Simulation summary

Q: What does r2SCAN+rVV10 give for cubic Y₈N₇ (Fm3̄m, no. 225)?
A: The conventional cell volume is 938.4 Å³ and the number of formula units Z is 4.

Q: What does PET-MAD-S 1.6 (machine-learned potential) give for LuWAs3 (R-3c)?
A: The conventional cell volume (hexagonal axes, 30 atoms) is 627.5 Å³ and the volume per atom is 20.92 Å³.